## Cs2WO4 (C2/m)
r²SCAN results
calculated lowest direct bandgap: 5.44 eV
calculated electronic band gap Eg with SOC included: 5.39 eV

## Rb8Ta6O19 (I4/m)
HSE results
calculated lowest direct bandgap: 5.04 eV
calculated electronic band gap Eg with SOC included: 5.02 eV

## K3YPu2S6 (C2/m)
HSE results
calculated lowest direct bandgap: 2.69 eV

## rocksalt BaO (Fm-3m, No. 225)
HSE results
calculated lowest direct bandgap: 3.32 eV
calculated electronic band gap Eg with SOC included: 3.28 eV
expt.: smallest direct gap = 3.98 eV (NaCl type, single crystal, 2 K, direct gap at X point), band gap = 4.2 eV (single crystal)